First-principles data

WSi4ON6 (space group P-6m2) | r²SCAN+rVV10 | shear modulus 78 GPa | Young modulus 193 GPa
NiAl2 (space group P-3m1, trigonal) | PBEsol | elastic modulus C33 301.7 GPa | elastic modulus C44 59.42 GPa | Poisson's ratio νH in the Hill approximation 0.308 | vL (polycrystal) 6.459 km s⁻¹ | transverse elastic wave velocity in the polycrystal 3.401 km s⁻¹ | θD^el 475.3 K
Cs2Ba3GeCl4 (space group Cmmm, orthorhombic) | HSEsol | density 4.70 g/cm³ | formation energy ΔEcp relative to the most competing phases 134 meV/atom
KPt7(CN)15 (space group C2) | r2SCAN | formation energy ΔEcp relative to the most competing phases 199 meV/atom
SrSbSeIF (space group P4/nmm, tetragonal) | r²SCAN, for the best-conducting or the mean polarisation | lowest plasmon energy (best-conducting or mean polarization) 3.67 eV
Bi2ScFeO6 (space group R3, rhombohedral), (1+1) SL | PBE | highest spin moment of any atom 3.928 Bohr magnetons
ZrCu4Zn (space group F-43m, cubic) | r2SCAN | mean atomic volume 13.6 Å^3/atom
CeIrPt2B (space group P4mm, tetragonal) | r2SCAN | total magnetic moment per atom 0.00 μB per atom
WSnSe4 (space group P-6m2, hexagonal), Nb_W defect, 1-in-4 replacement | LDA (remark: doubtful: it includes the strain energy of another functional's geometry) | substitutional energy -1.73 eV
Ba2Cl3F (space group Pn-3m, cubic) | PBE0@PBE | calculated VBM–CBM gap 7.78 eV
2H-SnS2 (space group P-3m1) | PET-OMAD-S+D3(BJ) (machine-learned potential) | mean atomic volume 21.0 Å^3/atom
xenotime YPO4 (space group I41/amd, tetragonal) | HSE06 | calculated smallest valence-to-conduction band separation at the same k-point 8.04 eV [experimental value: band gap 8.1 eV]
GaAs, doped with 10^19.4 cm⁻³ Zn, grown at 900 °C with anion share 0.8 | r²SCAN | log₁₀(p/cm⁻³) 19.40 | acceptor ionization energy 0.0222 eV | decimal logarithm of the solubility in atoms per cubic centimetre 20.64 | supersaturation of the dopant -0.680 eV
Li2SnF6 (space group P-31m, trigonal), (10-10) surface, d_slab = 17.5 Å | PBE | CBM depth below vacuum 3.78 eV
Cs2CuMn3F12 (space group R-3m, rhombohedral) | r2SCAN | highest spin moment of any atom 4.030 Bohr magnetons
InAgO (space group C2/m, monoclinic) | PBE | formation energy from the elements -0.40 eV atom⁻¹